Simulation summary

Within r2SCAN, NaMn3Ti2Ta2O12 [P-1] (remark: the magnetic order is undecided) is found to have a magnetic moment of 4.01 μB per formula unit.
Within r2SCAN, magnesium metagermanate [#194] is found to have a magnetic moment of 0.00 μB per formula unit.
potassium gadolinium magnesium selenide (KGdMgSe3) [#63] was studied in r2SCAN+rVV10, where its magnetic moment equals 0.00 μB per formula unit.
Within r2SCAN+U, potassium manganese iron chloride (K2MnFeCl6) [#87] is found to have a magnetic moment of 1.0 μB per formula unit.
Within r2SCAN+rVV10, potassium iridium phosphide (KIr2P2) [#139] is found to have a magnetic moment of 0.00 μB per formula unit.
Mn2CrSbO6 [P21/c] was studied in r2SCAN+U, where its magnetic moment equals 0.00 μB per formula unit.
Within r2SCAN, Zr5CuIn3 intermetallic [#189] is found to have a magnetic moment of 0.00 μB per formula unit.
FeSCl7 [P1] was studied in rev-vdW-DF2 (remark: another spin order may be lower), where its magnetic moment equals 5.00 μB per formula unit.
Within r2SCAN, ZrOs [Pm-3m] is found to have a magnetic moment of 0.00 μB per formula unit.
GdMgNi4 intermetallic [#216] was studied in r2SCAN, where its magnetic moment equals 6.35 μB per formula unit.
Within r2SCAN+rVV10, barium scandium sulfide (BaSc2S4) [#63] is found to have a magnetic moment of 0.00 μB per formula unit.
Within r2SCAN, Ag7PbCr8Hf8S32 [Fmm2] (remark: the magnetic order is undecided) is found to have a magnetic moment of 24.82 μB per formula unit.